DFT results

Task: estimate the r²SCAN result for CoRhIr (Imm2, No. 44).
Answer: principal component of the electric field gradient at the cobalt site -1.54 ×10²¹ V/m², EFG asymmetry (Co) 0.67, size of the Co NMR quadrupolar coupling CQ 15.6 MHz, max. NQR freq. (Co) 3.18 MHz and principal component of the electric field gradient at the rhodium site -0.75 ×10²¹ V/m²

Task: estimate the r²SCAN result for Mg₆Sn₂N (Fm3̄m, No. 225).
Answer: principal component of the electric field gradient at the magnesium site -1.93 ×10²¹ V/m², EFG asymmetry (Mg) 0.00, size of the Mg NMR quadrupolar coupling CQ 9.29 MHz, max. NQR freq. (Mg) 2.79 MHz, principal component of the electric field gradient at the tin site 0.00 ×10²¹ V/m² and principal component of the electric field gradient at the nitrogen site 0.00 ×10²¹ V/m²